Task: estimate the DFT (r2SCAN) result for MnP-type platinum monogermanide.
Answer: thermal expansion coefficient along the a axis at 300 K 10.0 ppm/K, linear thermal expansion coefficient α_b at 300 K 9.4 ppm/K and linear thermal expansion coefficient along the c axis at 300 K 16.3 ppm/K

Task: estimate the DFT (r2SCAN) result for BiAlAsO6 in P-31c.
Answer: optical absorption per unit volume of a small spherical particle in water between 400 and 700 nm 16 μm²/μm³ and optical absorption per unit volume of a small spherical particle in water between 700 and 1350 nm 13 μm²/μm³